DFT results

formula	symmetry	method	result
Mg2CuSn	#11	r2SCAN	conventional cell volume 156.5 Å³; number of formula units Z 2; volume per atom 19.56 Å³
RbAlO2	#122	rVV10	conventional cell volume 252.1 Å³; number of formula units Z 4
V3Cr5	#123	r2SCAN	conventional cell volume (8 atoms) 95.51 Å³
KLi3Br4	#221	PBE+D3	conventional cell volume 202.1 Å³; number of atoms in the cell 8
Al2GeS	#122	r2SCAN	conventional cell volume 350.2 Å³; number of formula units Z 4
Ti2InN MAX phase	-	r2SCAN	conventional cell volume (8 atoms) 114.5 Å³; volume per atom 14.31 Å³
Rb2Ca2H4ClF	#139	r2SCAN+SOC	conventional cell volume 405.8 Å³; number of atoms in the cell 20
Sb3S4	R-3m	vdW-DF3-opt2	conventional cell volume (hexagonal axes, Z = 3) 510.4 Å³; volume per atom 24.31 Å³
TeCl4	#15	r2SCAN+D3	conventional cell volume 2377 Å³; number of formula units Z 16; volume per atom 29.71 Å³
Mg2Cr4SeS7	#160	r2SCAN	conventional cell volume (hexagonal axes) 806.4 Å³; number of formula units Z 3
In3PAs2	#156	MS2	conventional cell volume 163.7 Å³; number of formula units Z 1
ZrSe2I2	C2/m	vdW-DF2	conventional cell volume (Z = 4) 726.8 Å³